{"formula": "Ni-Mn-Ga compound Ni2MnGa", "sg": "I4/mmm", "case": "at a pressure of 15 GPa", "xc": "CHGNet 0.3.0 (machine-learned potential)", "volume [Å³ per atom]": 11.0}
{"formula": "Li6OCl4", "sg": "R-3c", "xc": "r²SCAN with spin–orbit coupling", "valence spin splitting [meV]": 0.00, "valence spin splitting coefficient α [eV Å]": 0.00, "conduction spin splitting [meV]": 0.00, "conduction spin splitting coefficient α [eV Å]": 0.00}